First-principles data

| compound | space group | method | result |
|---|---|---|---|
| La2MgSi2 | P4/mbm | DFT (r2SCAN) | unit-cell volume 255.3 Å³; number of formula units Z 2; volume per atom 25.53 Å³ |
| CoPt2Pd | P4/mmm | DFT (PBEsol) | unit-cell volume (4 atoms) 55.38 Å³ |